DFT results

Compound	Symmetry	System	Theory	Longest distance from In to its first shell of neighbours [Å]	Mean transverse strain [%]
Co6Fe3Al2In	No. 71	ε_[100] = -2.25%, uniaxial	GGA-PBEsol	2.922	0.718